Calculated properties

Sc3Zr3FeSb2 (P-62m); DFT-r2SCAN; bare conduction-electron plasma energy Ep: 1.89 eV; minimum unscreened plasma energy over polarizations: 1.33 eV; lowest plasmon excitation energy: 16.10 eV; solar absorptivity of the opaque material: 47 %; visible light transmittance of a 10 nm film: 27 %; width of the energy range where the principal components of Re ε differ in sign: 0.00 eV
Zr4In2CN (P-3m1); DFT-r2SCAN; electric field gradient (EFG) Vzz at indium nuclei: -25.7 ×10²¹ V/m²; quadrupole asymmetry parameter for indium: 0.00; absolute value of the nuclear quadrupole coupling constant of indium: 479 MHz; highest In NQR frequency: 79.9 MHz; electric field gradient (EFG) Vzz at carbon nuclei: 0.18 ×10²¹ V/m²; quadrupole asymmetry parameter for carbon: 0.00
FrAs4O6Cl (P6/mmm), T = 300 K; r2SCAN+rVV10; cubic anharmonic force as a percentage of the harmonic force at classical thermal displacements: 15; 4ph percentage of the scattering rate of heat-carrying modes: 18; tunnelling contribution as a percentage of thermal conductivity: 9
L10-ordered MnGa; DFT-r2SCAN; real permittivity ε′ at 633 nm: 4.1; imaginary part of the dielectric function at 633 nm: 17
C2H8Cl2N4NiS2 (Cc); r2SCAN+rVV10; shear modulus μ: 7.2 GPa; Young's modulus: 18.8 GPa; Poisson's coefficient ν: 0.31; density: 2.00 g/cm3; bulk modulus: 14.6 GPa; universal anisotropy index A^U: 1.1
Fr3CoF7 (Pbam); r2SCAN+U; magnitude of the Co spin magnetic moment with spin-orbit coupling: 0.92 Bohr magnetons; net spin moment μS from a spin-orbit calculation: 1.00 μB per formula unit
Mg6SeS5 (C2/m); DFT-r2SCAN; E above hull: 9 meV atom⁻¹; atomization energy per atom: 3.93 eV per atom; density: 2.95 g/cm3
PdAuCuIn (P-1); DFT-HSE06; computed band gap Eg: 0.00 eV
monolayer GaTe on TiC(100); r2SCAN+rVV10; unrelaxed interfacial cleavage energy: 0.353 J/m2; equilibrium interlayer distance deq: 3.397 Å; contact work function: 4.679 eV; vacuum-level shift ΔE_vac upon sheet adsorption: -0.239 eV
BaPtSn3 (I4mm); DFT-r2SCAN; Fermi-level density of states g(EF) in the presence of SOC: 0.32 per eV per atom
BaPdO3 (C2/m), (100) surface plane, t_film = 9.7 Å; SOGGA; surface ionisation energy: 3.59 eV
C30H30Dy2N2O16 (P-1); r2SCAN+rVV10; hole mass 3° off [01−1]: 5.7 m_e; hole mass 4° off [011]: 45 m_e
LuFe4B (P6/mmm); DFT-PBEsol; mean spin polarization of the phonon-limited electrical conductivity: 66 %; phonon-limited current spin polarization P, maximized over direction: 80 %; magnitude of the average transport spin polarization (electron–phonon scattering only): 66 %; electron-phonon resistivity at 300 K along the direction of highest conductivity: 27.45 μΩ cm
L12 La3In; r2SCAN+rVV10 (remark: the magnetic order is undecided); largest atomic magnetic moment: 0.14 Bohr magnetons; Js: 0.06 T; absolute DOS spin polarization at EF: 15 %; energy by which FM order is favored over the best competing order: 1 meV per magnetic atom
La10Sb3Te3 (P-62m); r2SCAN+rVV10; Im ε_inter at ħω = 0.5 eV: 40; Im ε_inter at ħω = 0.75 eV: 35; Im ε_inter at ħω = 1 eV: 31; Im ε_inter at ħω = 1.25 eV: 22; Im ε_inter at ħω = 1.5 eV: 16; Im ε_inter at ħω = 2 eV: 7.8
ScTiTaO6 (P-31c); SevenNet-0 (machine-learned potential); E_f: -3.14 eV per atom